DFT results

Compound  Symmetry  Functional  Remark  Net magnetic moment [μB/formula unit]
Co7Ni  R-3m  DFT-r2SCAN  -  13.31
NaVO2  C2/m  vdW-DF2  -  0.00
CeYCo6B4  P6/mmm  DFT-r2SCAN  -  0.65
AsS2  C2/m  DFT-r2SCAN  -  0.00
Na2Zr2In2N  P-3m1  r2SCAN+rVV10  -  0.00
orthorhombic strontium zirconate  Pnma  DFT-r2SCAN  -  0.00
La4NiMn2O10  I4/mmm  PBE+U  another spin order may be lower  10.00
ZrTiVS6  Cm  r2SCAN+D3(BJ)  another spin order may be lower  1.00
B3O4Cl  Cmc21  DFT-r2SCAN  -  0.00
In4SnSb2Se  I-42m  r2SCAN+rVV10  -  0.00
HfMn  Pm-3m  DFT-r2SCAN  -  2.4
MoPN  P6_3mc  DFT-r2SCAN  -  0.00